{"formula": "Zr6Al2BC", "sg": "R-3m", "case": "2 + 2 superlattice", "xc": "r²SCAN", "calculated band gap [eV]": 0.00}
{"formula": "chromium manganese arsenide CrMnAs", "sg": "P4/nmm", "case": "(001) slab, Mn termination above As", "xc": "r²SCAN", "tensile surface stress averaged over directions [N/m]": 0.9}
{"formula": "scandium manganese antimonide Sc6MnSb2", "sg": "P-62m", "xc": "r²SCAN", "bulk modulus [GPa]": 68}
{"formula": "KAuS", "sg": "Cmcm", "case": "at 300 K", "xc": "r2SCAN+rVV10", "lattice thermal conductivity within one 100 nm grain (a) [W/(m K)]": 1.9, "lattice thermal conductivity within one 100 nm grain (b) [W/(m K)]": 0.78, "lattice thermal conductivity within one 100 nm grain (c) [W/(m K)]": 1.1}
{"formula": "GaAlTe3", "sg": "Cc", "xc": "r2SCAN, harmonic", "lowest optical phonon at Γ (negative if imaginary) by r2SCAN [cm⁻¹]": 42, "highest phonon at Γ without the LO shift by r2SCAN [cm⁻¹]": 346, "lowest phonon among the waves that double the cell (negative if imaginary) by r2SCAN [cm⁻¹]": 33, "most imaginary phonon (negative, or 0 if there is none) by r2SCAN [cm⁻¹]": 0, "top of the phonon spectrum by r2SCAN [cm⁻¹]": 361, "mean phonon frequency by r2SCAN [cm⁻¹]": 147}
{"formula": "iridium telluride Ir2Te", "sg": "P6_3/mmc", "xc": "MACE-MPA-0 (machine-learned potential)", "remark": "doubtful: it relaxed to a cell whose proportions differ from the given one's by over 8%", "volume [Å³/atom]": 18.8}
{"formula": "SiSe2", "sg": "I-42d", "case": "+3.6% biaxial strain in the (001) plane, other dimensions held", "xc": "OFR2", "energy relative to the unstrained cell [meV/atom]": 8.112, "mean in-plane stress, positive in tension [GPa]": 1.400}
{"formula": "cadmium aluminum antimonide CdAl3Sb5", "sg": "P1", "xc": "r2SCAN+rVV10", "net moment [μB/atom]": 0.00}
{"formula": "Bi2ZnO6", "sg": "P42/mnm", "xc": "r²SCAN", "elastic constant (C11) [GPa]": 171, "elastic constant (C12) [GPa]": 125, "elastic constant (C13) [GPa]": 120, "elastic constant (C33) [GPa]": 295, "elastic constant (C44) [GPa]": 58.6, "elastic constant (C66) [GPa]": 142}
{"formula": "Rh-Pt-Al compound Rh6PtAl", "sg": "C2/m", "xc": "r²SCAN", "interband ε2 (0.5 eV)": 196, "interband ε2 (0.75 eV)": 134, "interband ε2 (1 eV)": 102, "interband ε2 (1.25 eV)": 79, "interband ε2 (1.5 eV)": 57, "interband ε2 (2 eV)": 31}
{"formula": "La4Ba2Sb3O2", "sg": "I4/mmm", "xc": "r2SCAN+rVV10", "mean Bader basin volume (Ba) [Å³]": 30.5, "mean Bader basin volume (La) [Å³]": 23.7, "mean Bader basin volume (Sb) [Å³]": 48.8, "mean Bader basin volume (O) [Å³]": 15.5}
{"formula": "BaLa4Mg5", "sg": "P4/mmm", "xc": "r²SCAN", "elastic constant (C11) [GPa]": 39.9, "elastic constant (C12) [GPa]": 23.0, "elastic constant (C13) [GPa]": 24.1, "elastic constant (C33) [GPa]": 37.0, "elastic constant (C44) [GPa]": 29.7, "elastic constant (C66) [GPa]": 32.9}
{"formula": "nickel gold germanide NiAuGe2", "sg": "P-3m1", "xc": "r²SCAN", "states at the Fermi level per eV per atom of its element (Ni 3d)": 0.51, "states at the Fermi level per eV per atom of its element (Au 5d)": 0.16, "states at the Fermi level per eV per atom of its element (Ge 4s)": 0.067, "states at the Fermi level per eV per atom of its element (Ge 4p)": 0.37}
{"formula": "indium aluminum arsenide In7AlAs8", "sg": "F-43m", "case": "In vacancy defect (Vac_In), site 4a at 0 0 0, in the growth that favours it most", "xc": "r2SCAN+rVV10 with HSE06 band edges", "remark": "further charges may be stable", "formation energy with Fermi level at valence band top (charge +1) [eV]": 1.98, "formation energy with Fermi level at valence band top (charge 0) [eV]": 2.65, "formation energy with Fermi level at valence band top (charge -1) [eV]": 3.35, "formation energy with Fermi level at valence band top (charge -2) [eV]": 3.79, "formation energy with Fermi level at valence band top (charge -3) [eV]": 4.40}
{"formula": "Al5InSb2As4", "sg": "Pm", "xc": "PET-MAD-S 1.6 (machine-learned potential)", "energy of formation [eV/atom]": -0.42}
{"formula": "ZrAgCu4", "sg": "F-43m", "xc": "GGA-PBEsol", "volume [Å³/atom]": 13.6}